Calculations on Hf2Ti2NbC3N2 (space group Imm2) with r2SCAN meta-GGA yield a unit-cell volume of 221.0 Å³ and a number of formula units Z of 2. With OFR2, we obtain for TiTaGe (space group I4/mmm) a unit-cell volume (12 atoms) of 201.7 Å³. With r2SCAN+rVV10, we obtain for Hg₄TeSe₃ (space group P4̄3m) a unit-cell volume of 243.1 Å³ and a number of atoms in the cell of 8. Calculations on hexagonal VSi₂ with DFT (PBE) yield a unit-cell volume of 115.0 Å³ and a number of formula units Z of 3. Calculations on VPd (space group P4/nmm) with r2SCAN+rVV10 yield a unit-cell volume (4 atoms) of 55.95 Å³. Calculations on Ag₆Ti₂MnF₁₈ (space group P3̄m1) with PBE+U yield a unit-cell volume of 430.6 Å³, a number of atoms in the cell of 27 and a volume per atom of 15.95 Å³. Calculations on D019 NbCo₃ with PET-OMat-S (machine-learned potential) yield a unit-cell volume of 96.61 Å³ and a number of atoms in the cell of 8. Calculations on Sc₅Cl₈ (space group C2/m) with PBE+D3(BJ) yield a unit-cell volume of 601.1 Å³ and a number of atoms in the cell of 26. With HSE06 hybrid DFT, we obtain for Ti3HfZn4 (space group P4/mmm) a unit-cell volume of 128.1 Å³ and a number of atoms in the cell of 8. With r2SCAN+D3(BJ), we obtain for LiC2N3 (space group Cmcm) a unit-cell volume (24 atoms) of 262.7 Å³ and a volume per atom of 10.95 Å³. With r2SCAN meta-GGA, we obtain for SrCaSn (space group Pnma) a unit-cell volume (Z = 4) of 420.0 Å³. Calculations on MoZn₇ (space group Fm3̄m) with DFT (PBEsol) yield a unit-cell volume of 450.9 Å³ and a number of formula units Z of 4.